formula	symmetry	functional	remark	result
As1 Nb2 P1	Imm2, no. 44	PBE	-	unit cell volume 134.5 Å³; number of formula units Z 2; volume per atom 16.81 Å³
H4CuO2F2	C2/m	rev-vdW-DF2	-	cell volume V 152.4 Å³; number of formula units Z 2
Au1 Cu1 Ni4 Sn2	R-3m, no. 166	revPBE	-	volume of the conventional unit cell (hexagonal axes) 350.6 Å³; number of formula units Z 3; volume per atom 14.61 Å³
In	I4/mmm	PET-OMAD-S (machine-learned potential)	-	unit cell volume (2 atoms) 51.63 Å³
Ag1 Ga1 Te2	P-4m2, no. 115	r2SCAN	-	unit-cell volume 122.8 Å³; number of atoms in the cell 4; volume per atom 30.70 Å³
Au2 Mg1 Y1	P63/mmc, no. 194	r2SCAN+SOC	-	unit cell volume (8 atoms) 167.0 Å³
Co2 Mn3 Ni2 Pt1	Fmmm, no. 69	PBEsol	doubtful	volume of the unit cell 365.1 Å³; number of atoms in the cell 32
F4 Li1 O1 Ta1	P4/n, no. 85	r2SCAN+rVV10	-	unit cell volume 176.5 Å³; number of formula units Z 2